aluminum copper sulfide (AlCuS2) [R-3m, No. 166]; MACE-MPA-0+D3(BJ) (machine-learned potential); conventional cell volume (hexagonal axes): 215.8 Å³; number of atoms in the cell: 12; volume per atom: 17.98 Å³
copper bismuth selenide (Cu3BiSe4) [P-43m, No. 215]; LDA; volume of the conventional unit cell: 176.5 Å³; number of atoms in the cell: 8
Mg3Al4Mo(HPO4)4(PO4)4·8H2O [P1, No. 1]; PBE0; unit-cell volume (76 atoms): 803.3 Å³; volume per atom: 10.57 Å³
Lu-Co-Sn compound Lu4CoSn8 [Pmm2, No. 25]; GGA-PBEsol; volume of the unit cell: 300.9 Å³; number of atoms in the cell: 13; volume per atom: 23.15 Å³
ReNF [I4/m, No. 87]; GGA-PBE; volume of the conventional unit cell: 331.4 Å³; number of formula units Z: 8
fluorite-type lanthanum dihydride [Fm-3m, No. 225]; r²SCAN; cell volume: 181.9 Å³; number of atoms in the cell: 12
Co-Ni compound CoNi5 [P-6m2, No. 187]; OFR2; volume of the conventional unit cell (6 atoms): 62.41 Å³
Ni2GeSi [Pmm2, No. 25]; r²SCAN; volume of the conventional unit cell: 48.59 Å³; number of formula units Z: 1; volume per atom: 12.15 Å³
B3 aluminum arsenide; LDA; cell volume V (8 atoms): 179.0 Å³
scandium manganese silicide (Sc4Mn4Si7) [I4/mmm, No. 139]; r²SCAN; unit cell volume (60 atoms): 897.0 Å³
barium bismuth oxide (BaBi2O5) [Cmcm, No. 63]; r²SCAN; conventional cell volume: 567.0 Å³; number of formula units Z: 4
Hf-Pd-Ag-Al compound HfPdAgAl [F-43m, No. 216]; GGA-PBEsol; cell volume: 265.1 Å³; number of formula units Z: 4
Th3P4-type La3Se4; optB88-vdW; unit cell volume (Z = 4): 752.1 Å³
CaMgS2 [Pmmn]; GGA-PBEsol; unit cell volume: 168.2 Å³; number of formula units Z: 2; volume per atom: 21.03 Å³
chromium titanium oxide (CrTi3O8) [P-4m2, No. 115]; r2SCAN+U; conventional cell volume: 135.0 Å³; number of atoms in the cell: 12; volume per atom: 11.25 Å³
PtSe2O8 [C2/m, No. 12]; MACE-MPA-0+D3(BJ) (machine-learned potential); cell volume V (Z = 2): 349.0 Å³; volume per atom: 15.86 Å³
Zr4PdNi [I422]; PET-OMat-S (machine-learned potential); cell volume V: 232.6 Å³; number of formula units Z: 2; volume per atom: 19.38 Å³
Au3SnBi2 [Fmmm]; r2SCAN+SOC; unit cell volume (24 atoms): 593.3 Å³
NaCl-type thallium(I) iodide; GGA-PBE; volume of the conventional unit cell (Z = 4): 359.3 Å³
Mg5I2O12 [P1, No. 1]; r²SCAN; unit cell volume: 204.2 Å³; number of atoms in the cell: 19
lead mercury sulfide (Pb7Hg3S10) [C2/m, No. 12]; r2SCAN+rVV10; unit-cell volume (Z = 2): 1030 Å³; volume per atom: 25.76 Å³
rock-salt gallium telluride; GGA-PBEsol; conventional cell volume (8 atoms): 194.0 Å³
ilmenite-type lithium niobate [R-3, No. 148]; CHGNet 0.3.0 (machine-learned potential); unit cell volume (hexagonal axes): 350.7 Å³; number of formula units Z: 6
lanthanum hafnium arsenide (La4HfAs5) [I4, No. 79]; GGA-PBEsol; unit cell volume (20 atoms): 525.4 Å³
La-Co-Ni compound LaCo4Ni [P-6m2, No. 187]; GGA-PBE; unit cell volume (Z = 1): 87.18 Å³
scandium gallium zinc oxide (ScGaZnO4) [Imma, No. 74]; GGA-PBEsol; cell volume V: 311.3 Å³; number of atoms in the cell: 28; volume per atom: 11.12 Å³
calcium gallium selenide (Ca4GaSe3) [Cmcm, No. 63]; r²SCAN; volume of the unit cell (32 atoms): 838.7 Å³; volume per atom: 26.21 Å³
marcasite-type OsP2 [Pnnm]; RPBE; cell volume V: 90.78 Å³; number of formula units Z: 2
lithium yttrium scandium telluride (Li3Y2ScTe6) [C2/m, No. 12]; r2SCAN+rVV10; cell volume V (Z = 2): 661.2 Å³
palladium boride (Pd3B) [Pnma, No. 62]; r²SCAN; unit-cell volume (16 atoms): 203.4 Å³; volume per atom: 12.71 Å³
Ca-Sc-Pt-Zn compound CaScPt2Zn [I-4m2, No. 119]; HISS; unit cell volume (10 atoms): 203.9 Å³; volume per atom: 20.39 Å³
Zr4SiCN4 [P63mc, No. 186]; r²SCAN; conventional cell volume (Z = 2): 236.8 Å³